Calculated properties

At the PBE level, MgCuO2 [Cm, no. 8] shows a unit-cell volume of 384.8 Å³ and a number of formula units Z of 8.
According to r²SCAN+U, Mo<sub>3</sub>FeBa<sub>4</sub>O<sub>16</sub> [P-4, tetragonal] has a unit-cell volume of 396.5 Å³ and a number of formula units Z of 1.
At the r²SCAN level, Ni<sub>6</sub>MoSi [Fm-3m, cubic] shows a unit-cell volume of 354.9 Å³ and a number of atoms in the cell of 32.
According to SevenNet-0 (machine-learned potential), NbPSe [Immm, orthorhombic] has a unit-cell volume of 218.2 Å³ and a number of formula units Z of 4.
According to r²SCAN, WSr<sub>2</sub>Rb<sub>2</sub>O<sub>6</sub> [C2/m, monoclinic] has a unit-cell volume (Z = 2) of 409.6 Å³ and a volume per atom of 18.62 Å³.
At the r²SCAN+rVV10 level, Rb<sub>4</sub>SSe [R-3m, rhombohedral] shows a unit-cell volume (hexagonal axes) of 723.5 Å³, a number of formula units Z of 3 and a volume per atom of 40.19 Å³.
According to MACE-MPA-0 (machine-learned potential), InB<sub>3</sub>N<sub>4</sub> [P3m1, trigonal] (remark: doubtful: it relaxed to a cell whose proportions differ from the given one's by over 8%) has a unit-cell volume (Z = 1) of 64.83 Å³.
At the r²SCAN level, InGa3Al4N8 [R3m] shows a unit-cell volume (hexagonal axes) of 547.2 Å³, a number of formula units Z of 3 and a volume per atom of 11.40 Å³.